Sr2CoAuO [P4/mmm]; PBEsol; minimum optical phonon frequency ω_min at the Γ point (imaginary modes negative): 46.39 cm^-1
orthorhombic yttrium zirconium bismuth antimonide Y2Zr2BiSb [Cmmm, orthorhombic]; optB88-vdW (remark: doubtful: it includes the strain energy of another functional's geometry); energy relative to the ordered Cmcm structure: -0.625 meV per atom